- BaSrPb intermetallic in F-43m: PET-OMAD-S (machine-learned potential) lowest zone-center optical phonon frequency (negative if imaginary) 77.21 cm⁻¹, α$_{V}$/3 (300 K) 28.50 ppm/°C, overall Grueneisen parameter (T = 300 K) 1.814, C$_{p}$ at 300 K 77.58 J/(mol K), standard entropy at 298.15 K 165.21 J/(mol K)
- Sr$_{5}$In$_{2}$Bi$_{6}$ intermetallic in Pbam: r2SCAN+rVV10 E_above_hull 0.0 meV/atom, cohesion energy 3.19 eV atom⁻¹, density of states at the Fermi level 0.019 per eV per atom, band-structure Sommerfeld coefficient γ$_{band}$ 0.5 mJ/(mol K²), crystallographic density D$_{x}$ 6.90 g cm⁻³, E$_{form}$ (SOC) -0.853 eV atom⁻¹
- PtAl$_{2}$ intermetallic: r²SCAN relative formation volume 9.19 %, heat of formation (ΔH$_{form}$) -279.6 kJ/mol, energy relative to competing phases -8.7 kJ/mol, tensile modulus 120 GPa, bulk modulus (K) 142 GPa, shear modulus G 44 GPa
- cobalt palladium telluride CoPd$_{2}$Te$_{6}$ in P-31m: r2SCAN+rVV10 E_above_hull 0.0 meV/atom, cohesion energy 3.51 eV atom⁻¹, density of states at the Fermi level 0.34 per eV per atom, band-structure Sommerfeld coefficient γ$_{band}$ 7.20 mJ/(mol K²), crystallographic density D$_{x}$ 8.04 g cm⁻³, E$_{form}$ (SOC) -0.295 eV atom⁻¹
- SrLaC4 in C2/m: r²SCAN E_above_hull 25 meV/atom, cohesion energy 6.24 eV atom⁻¹, density of states at the Fermi level 0.19 per eV per atom, band-structure Sommerfeld coefficient γ$_{band}$ 2.64 mJ/(mol K²), crystallographic density D$_{x}$ 4.25 g cm⁻³
- scandium gold sulfide Sc$_{7}$Au$_{2}$S$_{2}$ in Imm2: r²SCAN E_above_hull 70 meV/atom, cohesion energy 4.81 eV atom⁻¹, density of states at the Fermi level 0.59 per eV per atom, band-structure Sommerfeld coefficient γ$_{band}$ 15.3 mJ/(mol K²), crystallographic density D$_{x}$ 5.76 g cm⁻³, E$_{form}$ (SOC) -1.115 eV atom⁻¹
- Sc$_{3}$CoNi$_{8}$ intermetallic in R3m: r²SCAN E_above_hull 30 meV/atom, cohesion energy 4.86 eV atom⁻¹, density of states at the Fermi level 0.72 per eV per atom, band-structure Sommerfeld coefficient γ$_{band}$ 20.4 mJ/(mol K²), crystallographic density D$_{x}$ 7.14 g cm⁻³
- magnesium vanadium oxide Mg$_{3}$VO$_{4}$ in P2/c: r2SCAN+U vibrational contribution to the entropy at 50 K 1.6 J/(mol K), vibrational contribution to the entropy at 100 K 12.8 J/(mol K), vibrational contribution to the entropy at 200 K 62.4 J/(mol K), vibrational contribution to the entropy at 298 K 114.4 J/(mol K), vibrational contribution to the entropy at 600 K 232.8 J/(mol K), vibrational contribution to the entropy at 1000 K 330.4 J/(mol K)
- lanthanum cobalt silicide LaCoSi$_{3}$ in I4mm: r²SCAN E_above_hull 0.0 meV/atom, cohesion energy 5.15 eV atom⁻¹, density of states at the Fermi level 0.37 per eV per atom, band-structure Sommerfeld coefficient γ$_{band}$ 4.35 mJ/(mol K²), crystallographic density D$_{x}$ 5.60 g cm⁻³
- Ca$_{2}$PdAu$_{3}$In$_{2}$ intermetallic in P3m1: r²SCAN E_above_hull 25 meV/atom, cohesion energy 3.61 eV atom⁻¹, density of states at the Fermi level 0.48 per eV per atom, band-structure Sommerfeld coefficient γ$_{band}$ 9.04 mJ/(mol K²), crystallographic density D$_{x}$ 9.59 g cm⁻³, E$_{form}$ (SOC) -0.697 eV atom⁻¹
- YAgGa$_{3}$ intermetallic in I-4m2: r²SCAN E_above_hull 0.0 meV/atom, cohesion energy 3.58 eV atom⁻¹, density of states at the Fermi level 0.19 per eV per atom, band-structure Sommerfeld coefficient γ$_{band}$ 2.25 mJ/(mol K²), crystallographic density D$_{x}$ 7.11 g cm⁻³
- vanadium tantalum germanide VTaGe$_{4}$ in C2/m, at 20 GPa: PBEsol+DMFT electronic specific heat coefficient 4.908 mJ/(mol K²)
- Nb$_{2}$PtSe$_{4}$S$_{2}$ in C2/m: r2SCAN+rVV10 E_above_hull 21 meV/atom, cohesion energy 4.95 eV atom⁻¹, density of states at the Fermi level 0.14 per eV per atom, band-structure Sommerfeld coefficient γ$_{band}$ 3.06 mJ/(mol K²), crystallographic density D$_{x}$ 6.63 g cm⁻³, E$_{form}$ (SOC) -0.872 eV atom⁻¹
- Sr$_{2}$Bi$_{2}$O$_{2}$Se$_{3}$ in C2/m: a learned potential, harmonic, on a structure that the potential relaxed and DFT didn't edge ratio ν$_{high}$/ν$_{low}$ of the lowest-lying vibrational band gap predicted by an ML potential (1 for a gapless spectrum) 1.58, MLIP zero-point energy E$_{ZPE}$ 31.5 meV/atom, vibrational entropy at 298 K by a learned potential 341.1 J/(mol K)
- LaPtZn2Ge in Imm2: r²SCAN E_above_hull 84 meV/atom, cohesion energy 4.00 eV atom⁻¹, density of states at the Fermi level 0.46 per eV per atom, band-structure Sommerfeld coefficient γ$_{band}$ 5.50 mJ/(mol K²), crystallographic density D$_{x}$ 9.25 g cm⁻³, E$_{form}$ (SOC) -0.702 eV atom⁻¹
- Ca3Pt8Bi in R3m: r²SCAN E_above_hull 35 meV/atom, cohesion energy 5.30 eV atom⁻¹, density of states at the Fermi level 0.53 per eV per atom, band-structure Sommerfeld coefficient γ$_{band}$ 15.1 mJ/(mol K²), crystallographic density D$_{x}$ 13.89 g cm⁻³, E$_{form}$ (SOC) -0.757 eV atom⁻¹